DFT results

Q: What does HSE give for an O_N center in tetragonal Ba2ZnN2 (barium zinc nitride) (I4/mmm) (remark: further charges may be stable)?
A: The transition level above valence band (+1/0) is 1.26 eV and the transition level below conduction band (+1/0) is 0.01 eV.

Q: What does HSE give for Ni on Ag's site in KAgO (I4/mmm)?
A: The transition level above valence band (+1/0) is 1.08 eV and the transition level below conduction band (+1/0) is 1.86 eV.